{"compound": "double perovskite Sr2DyTaO6", "system": "gap: HSE06, wavelength: 470, thickness: 500", "method": "an independent-particle absorption spectrum (r2SCAN, shifted to HSE06's gap)", "remark": "4f levels left out", "calculated absorption onset relative to the band gap [eV]": 0.17, "n(470 nm)": 2.02, "refractive-index anisotropy at 470 nm": 0.011}
{"compound": "RbLiWS4", "space_group": "P21/m", "method": "r2SCAN+rVV10", "me* [mₑ]": 1.50}
{"compound": "Mo2TeSe3", "space_group": "P3m1", "method": "r2SCAN+rVV10", "E_f [eV atom⁻¹]": -0.6}
{"compound": "InRh12Sb10Se13", "space_group": "P3", "system": "(10-11) surface", "method": "r2SCAN meta-GGA", "r2SCAN-calculated energy of nondissociative adsorption of H2 [eV]": -0.61}
{"compound": "TiRuZn", "space_group": "I4mm", "method": "r2SCAN meta-GGA", "mean Bader basin volume V_Bader of Ti [Å^3]": 9.7, "mean Bader basin volume V_Bader of Ru [Å^3]": 19.5, "mean Bader basin volume V_Bader of Zn [Å^3]": 13.9}
{"compound": "Pd2GaAl8", "space_group": "C2/m", "method": "r2SCAN meta-GGA", "mean Bader basin volume V_Bader of Pd [Å^3]": 29.4, "mean Bader basin volume V_Bader of Ga [Å^3]": 22.2, "mean Bader basin volume V_Bader of Al [Å^3]": 11.4}
{"compound": "Y3ScAu2", "space_group": "Pmc21", "method": "r2SCAN meta-GGA", "CIELAB lightness L*": 76, "color coordinate a*": 0.00, "b*": 7, "metric chroma C*ab": 7}
{"compound": "V4O3F5", "space_group": "Cm", "method": "r2SCAN + SOC", "spin magnetization μ₀M [T]": 0.77}